{"compound": "Ca2ZrRh3", "space_group": "Cmmm", "method": "DFT (r2SCAN)", "mean Bader basin volume (Ca) [Å³]": 12.6, "mean Bader basin volume (Zr) [Å³]": 13.5, "mean Bader basin volume (Rh) [Å³]": 25.0}
{"compound": "CsK2TaPo4", "space_group": "I-42m", "method": "r2SCAN+rVV10", "electron density of states mass [m_e]": 0.85, "effective density of conduction states at 300 K [per cm³]": 2e+19, "distance to the next conduction band [eV]": 0.04, "hole mass [m_e]": 0.69, "hole density of states mass [m_e]": 0.63, "effective density of valence states at 300 K [per cm³]": 1.3e+19}
{"compound": "SrAu2GeSe4", "space_group": "I222", "method": "hybrid DFT (HSE06)", "calculated least direct gap [eV]": 1.14}
{"compound": "C9H8MnO6", "space_group": "P2_1", "method": "r2SCAN+rVV10", "bulk modulus [GPa]": 20}
{"compound": "Sm3Os", "space_group": "Pnma", "system": "189Os Mössbauer spectrum", "method": "DFT (r2SCAN)", "isomer shift against a source of ¹⁸⁹Ir (Os) [mm/s]": -2.24}
{"compound": "Na3Pu3SnSe8", "space_group": "R-3m", "method": "r2SCAN+rVV10", "resistivity times mean free path along worst axis [×10⁻¹⁶ Ω m²]": 721, "spin polarisation of current [%]": -35}
{"compound": "Ag2MgGeTe4", "space_group": "I-42m", "method": "r2SCAN+rVV10", "volume [Å³ per atom]": 31}
{"compound": "Sc4P3Se", "space_group": "Cmmm", "method": "DFT (r2SCAN)", "field gradient Vzz (Se) [×10²¹ V/m²]": -0.92, "field gradient's asymmetry (Se)": 0.45}